First-principles data

[a learned potential, harmonic, on a structure that the potential relaxed and DFT didn't] zinc orthophosphate (Zn3(PO4)2) (P21/c), element: Zn: edge ratio ν_high/ν_low of the lowest-lying vibrational band gap predicted by an ML potential (1 for a gapless spectrum) = 1.04, zero-point vibrational energy (ZPVE) from a machine-learning interatomic potential = 86.6 meV per atom, S_vib (298 K, MLIP) = 226 J/(mol K), Zn phonon band center (MLIP) = 175 cm^-1, 1D u_rms (Zn, 298 K, ML potential) = 0.087 angstrom [expt.: Zn3(PO4)2 (phase not stated): standard entropy 237 J/(mol K) (298 K)]
[a learned potential, harmonic, on a structure that the potential relaxed and DFT didn't] Cs4Sb2S5 (C2): edge ratio ν_high/ν_low of the lowest-lying vibrational band gap predicted by an ML potential (1 for a gapless spectrum) = 1.09, zero-point vibrational energy (ZPVE) from a machine-learning interatomic potential = 24.4 meV per atom, S_vib (298 K, MLIP) = 495 J/(mol K)
[a learned potential, harmonic, on a structure that the potential relaxed and DFT didn't] Sc3RuC4 (Immm): edge ratio ν_high/ν_low of the lowest-lying vibrational band gap predicted by an ML potential (1 for a gapless spectrum) = 1.16, zero-point vibrational energy (ZPVE) from a machine-learning interatomic potential = 77.7 meV per atom, S_vib (298 K, MLIP) = 127.2 J/(mol K)
[a learned potential, harmonic, on a structure that the potential relaxed and DFT didn't] CuAuBe2 (Fm-3m), element: Au: edge ratio ν_high/ν_low of the lowest-lying vibrational band gap predicted by an ML potential (1 for a gapless spectrum) = 1.06, zero-point vibrational energy (ZPVE) from a machine-learning interatomic potential = 46.0 meV per atom, S_vib (298 K, MLIP) = 112.4 J/(mol K), Au phonon band center (MLIP) = 88 cm^-1, 1D u_rms (Au, 298 K, ML potential) = 0.085 angstrom